Computed values

## amorphous Fe₇₀B₂₅Nb₅
DFT-r2SCAN results
remark: a learned potential made the glass; this method failed its lab check
κL(300 K): 0.90 W m-1 K-1